crystal; space group; case; experimental value; theory; result
Sc₅Ag₄In; P4/mmm, No. 123; -; -; PBEsol; DOS within ~0.2 eV of EF 0.851 states/eV per atom
CoNiGe4; R-3m; -; -; LDA; DOS within ~0.2 eV of EF 0.318 states/eV per atom
Al₅N₄Sb; R3m, No. 160; -; -; HSE06; DOS within ~0.2 eV of EF 0.070 states/eV per atom
ZnBi₂O₆; C2, No. 5; -; -; SOGGA; DOS within ~0.2 eV of EF 0.197 states/eV per atom
MnCu₂Ga; Fm3̄m, No. 225; initial space group: Fm-3m; -; r2SCAN-L; "DOS within ~0.2 eV of EF 0.318 states/eV per atom; average vF 7.875 10⁵ m/s; degree of spin polarisation around EF -2.97 %; largest local magnetic moment (spin contribution) 3.674 μ_B"
SmNiRuGe₂; I4̄m2, No. 119; under an applied pressure of 3 GPa; -; MVS; "DOS within ~0.2 eV of EF 1.171 states/eV per atom; degree of spin polarisation around EF 64.01 %; largest local magnetic moment (spin contribution) 5.337 μ_B"
Cu₇Pb; Fm3̄m, No. 225; -; -; LDA; DOS within ~0.2 eV of EF 0.287 states/eV per atom
C15 NbCr2; Fd-3m; at 1.5 GPa; -; PBEsol; DOS within ~0.2 eV of EF 1.168 states/eV per atom
AuAg; P3̄m1, No. 164; (0001) face, d_slab = 9.5 Å; -; OFR2; DOS within ~0.2 eV of EF 0.280 states/eV per atom
SrNi2Ga2; I4/mmm; -; -; PBEsol; DOS within ~0.2 eV of EF 0.728 states/eV per atom
Ni3Ag; Pmm2; -; -; WC; "DOS within ~0.2 eV of EF 1.566 states/eV per atom; average vF 1.778 10⁵ m/s; degree of spin polarisation around EF -77.43 %; largest local magnetic moment (spin contribution) 0.581 μ_B"
USb; Fm-3m; -; ordered moment = 2.8 μB (NaCl type, for U); AM05+SOC; "DOS within ~0.2 eV of EF 3.346 states/eV per atom; largest local magnetic moment (spin contribution) 1.863 μ_B; largest absolute orbital contribution to an atom's magnetic moment 3.269 μ_B"